Computed values

melt-quenched amorphous Se-Ge (32 at.% Ge, balance Se) by r²SCAN (remark: a learned potential made the glass) → static dielectric constant 8.468
melt-quenched amorphous hafnium lutetium oxide (Hf0.52Lu0.48O1.76) by r²SCAN (remark: a learned potential made the glass) → static dielectric constant 16.603
melt-quenched amorphous HZO (Zr:Hf = 56:44) by r²SCAN (remark: a learned potential made the glass) → static dielectric constant 21.933
melt-quenched amorphous aluminum silicon potassium oxide (Al0.39Si0.35K0.26O1.415) by r²SCAN (remark: a learned potential made the glass) → static dielectric constant 6.203
melt-quenched amorphous silicon magnesium aluminum oxide (Si0.5Mg0.36Al0.14O1.57) by r²SCAN (remark: a learned potential made the glass) → static dielectric constant 6.73
melt-quenched amorphous ITO (Sn:In = 68:32) by r²SCAN (remark: a learned potential made the glass) → static dielectric constant 15.838
amorphous Ti34La8Te58 oxide by r²SCAN (remark: a learned potential made the glass) → static dielectric constant 24.613
amorphous Al55Zr28Hf17 oxynitride with 37% N by r²SCAN (remark: a learned potential made the glass) → static dielectric constant 16.864